First-principles data

r²SCAN run on CuMg2GaSe4 (space group I-42m) finished: volume of the unit cell = 384.3 Å³, number of atoms in the cell = 16, volume per atom = 24.02 Å³
GGA-PBEsol run on Cs₂AgRhH₆ (space group P3̄m1) finished: volume of the unit cell (10 atoms) = 174.5 Å³
r2SCAN+D3(BJ) run on 1T-PtSe2 (space group P-3m1) finished: unit cell volume (Z = 1) = 63.10 Å³
GGA-PBEsol run on CsCaSbCl₆ (space group P312) finished: unit-cell volume (Z = 1) = 322.0 Å³
PET-MAD-S 1.6 (machine-learned potential) run on Zr₆AgIn (space group Pm3̄) finished: volume of the unit cell (Z = 1) = 175.0 Å³, volume per atom = 21.87 Å³
r2SCAN+U+rVV10 run on RbLiMnBr₄ (space group P2₁/m) finished: unit-cell volume (Z = 2) = 425.3 Å³
r²SCAN run on MgOs2Si2 (space group I4/mmm) finished: volume of the conventional unit cell (Z = 2) = 158.8 Å³
PET-OMAD-S (machine-learned potential) run on In3GaAl2N6 (space group Cm) finished: unit cell volume = 312.1 Å³, number of atoms in the cell = 24
r2SCAN+rVV10 run on Cd(NO3)Br (space group Pna21) finished: volume of the conventional unit cell = 397.4 Å³, number of atoms in the cell = 24
GGA-PBEsol run on HfVO₄ (space group P4̄m2) finished: unit cell volume (6 atoms) = 59.87 Å³
r²SCAN run on Cu₂ZnGeS₄ (space group Aem2) finished: unit cell volume = 593.6 Å³, number of atoms in the cell = 32
GGA-PBEsol run on LaFe2P2 (space group I4/mmm) finished: cell volume V (Z = 2) = 152.8 Å³, volume per atom = 15.28 Å³
GGA-PBEsol run on OsRuB4 (space group Pmm2) finished: conventional cell volume = 53.67 Å³, number of formula units Z = 1
GGA-PBEsol run on MgTlIn₂ (space group P4/mmm) finished: volume of the conventional unit cell = 98.60 Å³, number of formula units Z = 1, volume per atom = 24.65 Å³
PET-OMat-S (machine-learned potential) run on LaLuY₂O₆ (space group Pm) finished: volume of the unit cell = 142.1 Å³, number of formula units Z = 1
BEEF-vdW run on Hf₄S₂Se₅Te (space group P3m1) finished: conventional cell volume (12 atoms) = 327.9 Å³, volume per atom = 27.33 Å³
GGA-PBEsol run on CaAu3Ga (space group I4mm) finished: unit cell volume = 201.6 Å³, number of atoms in the cell = 10
rMS-RPBEl run on Na₂ScSbS₄ (space group P2/m) finished: cell volume V (8 atoms) = 178.6 Å³, volume per atom = 22.33 Å³
r²SCAN run on oxammite ((NH₄)₂C₂O₄·H₂O) finished: unit cell volume = 305.9 Å³, number of formula units Z = 2
r²SCAN run on GdPd₃As₂ (space group C2/m) finished: conventional cell volume (36 atoms) = 644.0 Å³, volume per atom = 17.89 Å³
r²SCAN run on Y2LiSn (space group P4/mmm) finished: unit cell volume (4 atoms) = 102.9 Å³
r²SCAN run on Mg₃NiPt₂Sn₃ (space group P3m1) finished: unit cell volume (9 atoms) = 180.6 Å³
r²SCAN run on Rb₄NaSnWO₃F₉ (space group R3m) finished: cell volume (hexagonal axes, Z = 3) = 937.1 Å³
GGA-PBEsol run on CaRuN₃ (space group Cmcm) finished: volume of the unit cell = 267.5 Å³, number of atoms in the cell = 20
GGA-PBEsol run on Ti₂GeO₆ (space group C2) finished: unit cell volume (Z = 2) = 306.2 Å³
GGA-PBEsol run on TiO₂ (space group Pnma) finished: unit cell volume = 198.1 Å³, number of formula units Z = 4, volume per atom = 16.51 Å³
GFN1-xTB (tight binding) run on Ag (space group R3̄m) finished: unit-cell volume (hexagonal axes) = 170.3 Å³, number of atoms in the cell = 9, volume per atom = 18.93 Å³
PET-OMAD-S (machine-learned potential) run on C15 HfW₂ finished: volume of the conventional unit cell (24 atoms) = 429.9 Å³
optB86b-vdW+U run on 2H-CuScO2 (space group P63/mmc) finished: cell volume V (Z = 2) = 102.2 Å³
GGA-PBEsol run on O3-NaCoO2 (space group R-3m) finished: volume of the unit cell (hexagonal axes) = 111.3 Å³, number of formula units Z = 3, volume per atom = 9.273 Å³
GGA-PBE run on Ta2Mo3 (space group Fmmm) finished: unit cell volume (20 atoms) = 334.0 Å³
PET-OMAD-S (machine-learned potential) run on rock-salt GaN (space group Fm-3m) finished: unit cell volume = 75.28 Å³, number of formula units Z = 4